Computed values

- Al1 B1 N2 (#156), +1% biaxial strain parallel to (0001): rSCAN theoretical bandgap 5.05 eV
- tungsten (#229): r2SCAN+SOC theoretical bandgap 0.00 eV [expt.: band gap 0 eV (a metal, no gap)]